crystal & space group & functional & result & experiment \\
\hline
BaZnO2 & P3121, no. 152 & r2SCAN meta-GGA & density 5.80 g/cm^3; E_hull (compound itself excluded from the hull) -11 meV atom⁻¹; cohesive energy (E_coh) 4.56 eV/atom & - \\
Cs2OsO4F2 & R3 & r2SCAN meta-GGA & density 4.33 g/cm^3; E_hull (compound itself excluded from the hull) -1 meV atom⁻¹; cohesive energy (E_coh) 4.35 eV/atom & - \\
Zn2P2S6 & C2/m & rev-vdW-DF2 & density 3.22 g/cm^3; E_hull (compound itself excluded from the hull) 5 meV atom⁻¹ & density 3.24 g/cm³ (monoclinic, calculated from lattice parameters, X-ray) \\
CoRu4Al5 & P4/mmm, no. 123 & r2SCAN meta-GGA & density 7.69 g/cm^3; E_hull (compound itself excluded from the hull) 15 meV atom⁻¹; cohesive energy (E_coh) 5.46 eV/atom; N(EF) 0.68 per eV per atom & - \\
BeZn2Se3 & I-4m2, no. 119 & DFT (PBEsol) & density 5.084 g/cm^3; mean nearest-neighbor separation 2.345 angstrom; cell length a 3.857 angstrom; cell parameter along the c axis 16.54 angstrom; Be-site bond length averaged over the 4 nearest neighbours 2.270 angstrom & - \\
MgMoN2 & R3m, no. 160 & r2SCAN meta-GGA & density 6.32 g/cm^3; E_hull (compound itself excluded from the hull) 39 meV atom⁻¹; cohesive energy (E_coh) 5.26 eV/atom & - \\
BaRuP & P4/nmm, no. 129 & r²SCAN+rVV10 & density 5.54 g/cm^3; E_hull (compound itself excluded from the hull) -1 meV atom⁻¹; cohesive energy (E_coh) 5.12 eV/atom; N(EF) 0.59 per eV per atom & - \\
P4S10 & R-3 & r²SCAN+D4 & density 1.97 g/cm^3; E_hull (compound itself excluded from the hull) 7 meV atom⁻¹ & P4S10 (P4S10, P-1): density 2.09 g/cm³ \\
PtBiSb & P213, no. 198 & r²SCAN+rVV10 & density 12.11 g/cm^3; E_hull (compound itself excluded from the hull) 10 meV atom⁻¹; cohesive energy (E_coh) 4.21 eV/atom; N(EF) 0.17 per eV per atom & - \\
ScSn4 & Cmcm & r2SCAN meta-GGA & density 6.79 g/cm^3; cohesive energy (E_coh) 3.63 eV/atom; N(EF) 0.542 per eV per atom & - \\
SrTc2P2 & I4/mmm & DFT (PBE) & density 6.12 g/cm^3; E_hull (compound itself excluded from the hull) -38 meV atom⁻¹; cohesive energy (E_coh) 5.23 eV/atom; N(EF) 1.02 per eV per atom & - \\
CaLa2GeO6 & P21/c & DFT (PBE) & density 5.98 g/cm^3; E_hull (compound itself excluded from the hull) 77 meV atom⁻¹; cohesive energy (E_coh) 6.12 eV/atom & - \\
KRhF6 & R-3 & r2SCAN meta-GGA & density 3.71 g/cm^3; E_hull (compound itself excluded from the hull) -61 meV atom⁻¹; cohesive energy (E_coh) 3.51 eV/atom & - \\
InTeI & P21/c & r²SCAN+rVV10 & density 5.24 g/cm^3; E_hull (compound itself excluded from the hull) -27 meV atom⁻¹; cohesive energy (E_coh) 2.73 eV/atom & density 5.07 g/cm³ (monoclinic, experimental density, not X-ray) \\
AgAu3Br4 & P222, no. 16 & vdW-DF-cx & density 8.21 g/cm^3 & - \\
KNiO2 & I-42d, no. 122 & r²SCAN+U & density 3.63 g/cm^3 & - \\